Computed values

Q: What does r2SCAN+rVV10 with HSE06 band edges give for a Se atom occupying a Te lattice site in digallium pentatelluride (Ga₂Te₅) (I4/m, No. 87) (site 8h at 0.19 0.33 0, in the growth that favours it most)?
A: The defect formation energy at mid-gap is 0.16 eV.

Q: What does r2SCAN give for Y₃TaO₇ (Cmcm, No. 63)?
A: The energy separation between the two highest valence bands is 0.09 eV.